Simulation summary

compound; space group; case; theory; computed band gap [eV]
CsCl-type thorium monoantimonide; -; (110) surface, 10.8 Å thick; r²SCAN+SOC; 0.00
Ag2O4Sb; P4_122; -; HSE06 hybrid DFT; 1.33
Ni3Fe; Pmmn; -2% biaxial strain in the (001) plane; r2SCAN meta-GGA; 0.00
Cd5STe4; Cm; -; HSE06 hybrid DFT; 1.10